Computed values

[PBEsol+DMFT] rhombohedral GaNiSb in R3̄m: Sommerfeld coefficient γ = 3.288 mJ/(mol K²)